Sr3YAl8 in P3m1 was studied in PET-OMat-S (machine-learned potential), where its frequency of the lowest Γ-point optical mode (negative values denote imaginary frequencies) equals 92.96 cm⁻¹.

Within DFT (PBEsol), rhombohedral Al<sub>5</sub>P<sub>2</sub>As<sub>2</sub>Bi in R3m is found to have a frequency of the lowest Γ-point optical mode (negative values denote imaginary frequencies) of 32.84 cm⁻¹.

tetragonal Sn<sub>2</sub>LaSb in P4/mmm was studied in HSE12s, where its frequency of the lowest Γ-point optical mode (negative values denote imaginary frequencies) equals 46.48 cm⁻¹.

Within PET-OMat-S (machine-learned potential), BaZn3Ga in I4mm is found to have a frequency of the lowest Γ-point optical mode (negative values denote imaginary frequencies) of 54.58 cm⁻¹.

Within PET-MAD-S 1.6 (machine-learned potential), tetragonal Au<sub>3</sub>YGe in P4mm is found to have a frequency of the lowest Γ-point optical mode (negative values denote imaginary frequencies) of 58.23 cm⁻¹.

Within DFT (PBEsol), tetragonal AlZn<sub>2</sub>CuS<sub>4</sub> in I-4 is found to have a frequency of the lowest Γ-point optical mode (negative values denote imaginary frequencies) of 88.70 cm⁻¹, a mean clamped-ion dielectric constant of 6.508 and a n<sub>avg</sub> (long-wavelength limit, mean over directions) of 2.551.

Within r²SCAN+D3(BJ), monoclinic BiMgSbF<sub>8</sub> in Cm is found to have a frequency of the lowest Γ-point optical mode (negative values denote imaginary frequencies) of 92.30 cm⁻¹.

Within GFN1-xTB (tight binding), Pb4SSe2Te in P2/m (-0.8% biaxial strain in the (001) plane) is found to have a frequency of the lowest Γ-point optical mode (negative values denote imaginary frequencies) of -82.17 cm⁻¹.

Within hybrid DFT (HSE06), tetragonal ordered In<sub>0.2</sub>Ga<sub>0.8</sub>Sb in I-4m2 is found to have a frequency of the lowest Γ-point optical mode (negative values denote imaginary frequencies) of 41.36 cm⁻¹.

hexagonal ZnSrOTe in P6<sub>3</sub>mc ((10-10) plane strained biaxially by +1.5%) was studied in DFT (r2SCAN), where its frequency of the lowest Γ-point optical mode (negative values denote imaginary frequencies) equals 37.40 cm⁻¹, its mean clamped-ion dielectric constant equals 5.421 and its n<sub>avg</sub> (long-wavelength limit, mean over directions) equals 2.328.

Within MACE-MPA-0 (machine-learned potential), orthorhombic IrTi in Pmma is found to have a frequency of the lowest Γ-point optical mode (negative values denote imaginary frequencies) of 77.80 cm⁻¹.

Within rVV10, orthorhombic AgNiC<sub>4</sub>N<sub>4</sub> in Cmcm is found to have a frequency of the lowest Γ-point optical mode (negative values denote imaginary frequencies) of 20.01 cm⁻¹.